Computed values

DFT-PBEsol gives tetragonal Al1 B2 N2 P1 [I4̄m2, #119] a unit cell volume of 111.6 Å³, a number of atoms in the cell of 12 and a volume per atom of 9.300 Å³. DFT-r2SCAN gives hexagonal yttrium disilicide a unit cell volume of 57.37 Å³ and a number of atoms in the cell of 3. r²SCAN+rVV10 predicts that tetragonal Cs2 Mg1 S4 Sn1 [I4̄2m, #121] has a unit cell volume of 469.4 Å³, a number of formula units Z of 2 and a volume per atom of 29.34 Å³. DFT-r2SCAN gives monoclinic Na₃NbO₄ (sodium orthoniobate) [C2/m, #12] a unit cell volume (Z = 8) of 774.4 Å³ and a volume per atom of 12.10 Å³.